| formula | symmetry | theory | average Bader volume of Fr [Å^3] | average Bader volume of Ag [Å^3] | average Bader volume of Eu [Å^3] | average Bader volume of F [Å^3] |
|---|---|---|---|---|---|---|
| Fr$_{2}$EuAgF$_{6}$ | Fm-3m, #225 | r2SCAN | 37.6 | 18.9 | 15.0 | 15.9 |